HSE gives a C–F defect pair (C_Si–F_i) in 4H-SiC (remark: the host may rearrange around C_Si–F_i(+1); C_Si–F_i can rearrange into a lower defect) a charge-state transition level (+/−) referenced to the VBM of 1.64 eV and a charge-state transition level (+/−) under the CBM of 1.50 eV.